Simulation summary

1. TaNbN₂ [P3m1, #156]: MACE-MPA-0 (machine-learned potential) volume of the conventional unit cell (4 atoms) 51.02 Å³
2. TiSe2S [P21/m]: HSE06+D3 volume of the conventional unit cell (Z = 2) 163.9 Å³
3. Cs₆Sn₂O₇ [P2₁/c, #14]: r2SCAN volume of the conventional unit cell (30 atoms) 772.5 Å³
4. Cd₂BiSbO₆ [R3̄, #148]: PBEsol volume of the conventional unit cell (hexagonal axes, Z = 3) 427.0 Å³, volume per atom 14.23 Å³
5. C₁₈H₁₆FNO₂ [P2₁, #4]: r2SCAN+rVV10 volume of the conventional unit cell 716.7 Å³, number of formula units Z 2
6. CeRe₂B₆ [Immm, #71]: r2SCAN volume of the conventional unit cell 182.7 Å³, number of formula units Z 2
7. YSc₃Sb₃Te [Amm2, #38]: PET-OMat-S (machine-learned potential) volume of the conventional unit cell (Z = 2) 426.2 Å³, volume per atom 26.64 Å³
8. LiAgAl2Se4 [I-4]: r2SCAN volume of the conventional unit cell (Z = 2) 382.1 Å³, volume per atom 23.88 Å³
9. Ge₂SiO₆ [P4₂/mnm, #136]: r2SCAN volume of the conventional unit cell (Z = 2) 158.0 Å³, volume per atom 8.780 Å³
10. Pd6In3Ga [P21/m]: r2SCAN volume of the conventional unit cell 327.0 Å³, number of atoms in the cell 20, volume per atom 16.35 Å³
11. Pb₂SiC [P3m1, #156]: PBEsol volume of the conventional unit cell (Z = 2) 166.0 Å³
12. sulvanite-type copper tantalum selenide [P4̄3m, #215]: r2SCAN volume of the conventional unit cell 181.3 Å³, number of formula units Z 1, volume per atom 22.66 Å³
13. kyanite (Al₂SiO₅) [P1̄, #2]: PET-OMAD-S (machine-learned potential) volume of the conventional unit cell 296.0 Å³, number of atoms in the cell 32, volume per atom 9.250 Å³
14. SrZn₂Bi₂ [C2/m, #12]: r2SCAN volume of the conventional unit cell 292.4 Å³, number of atoms in the cell 10
15. hexagonal palladium silicide: r2SCAN volume of the conventional unit cell 127.4 Å³, number of atoms in the cell 9
16. Pd₅Se [C2/m, #12]: r2SCAN volume of the conventional unit cell (12 atoms) 184.8 Å³, volume per atom 15.40 Å³
17. Sr3Al2Sn2 [Immm]: PBE volume of the conventional unit cell 450.1 Å³, number of atoms in the cell 14
18. SrMg₂PtGa [I4mm, #107]: MS2 volume of the conventional unit cell (Z = 2) 229.7 Å³
19. Cu3Au-type ScPt₃: PBE volume of the conventional unit cell (Z = 1) 64.29 Å³, volume per atom 16.07 Å³
20. Zr₃NbCN₃ [Amm2, #38]: r2SCAN volume of the conventional unit cell 191.2 Å³, number of formula units Z 2
21. Tl₂Mn₃F₈ [C2/m, #12]: r2SCAN+U+rVV10 volume of the conventional unit cell 448.8 Å³, number of atoms in the cell 26
22. LaAsTe₃ [P2₁/m, #11]: PBE volume of the conventional unit cell (10 atoms) 312.2 Å³
23. Ca₅Y₄Ge₁₀ [Pm, #6]: r2SCAN volume of the conventional unit cell (38 atoms) 889.6 Å³
24. aluminum (Al) [P6/mmm, #191]: SCAN+rVV10 volume of the conventional unit cell 50.68 Å³, number of atoms in the cell 3
25. Ni₂InSb [Pmn2₁, #31]: PBE volume of the conventional unit cell (8 atoms) 136.1 Å³
26. GaAl₅P₆ [P4̄m2, #115]: PET-OMat-S (machine-learned potential) volume of the conventional unit cell 250.6 Å³, number of atoms in the cell 12
27. Na₂Cr₂SiO₆ [Cm, #8]: PBE volume of the conventional unit cell (Z = 2) 237.8 Å³
28. Cr₃SiN [Cmcm, #63]: r2SCAN volume of the conventional unit cell (Z = 4) 225.0 Å³
29. anatase hafnium oxide: SevenNet-0 (machine-learned potential) volume of the conventional unit cell (12 atoms) 170.8 Å³
30. Hf4O [Fdd2]: MACE-MPA-0 (machine-learned potential) volume of the conventional unit cell 736.6 Å³, number of formula units Z 8
31. LaAlSeS [Pm, #6]: PBEsol volume of the conventional unit cell 177.3 Å³, number of atoms in the cell 8, volume per atom 22.17 Å³
32. ZrSi2-type hafnium digermanide: r2SCAN volume of the conventional unit cell (12 atoms) 213.5 Å³